Within r²SCAN, Mo3Ge2 (No. 87) is found to have a cell volume (160 atoms) of 2416 Å³.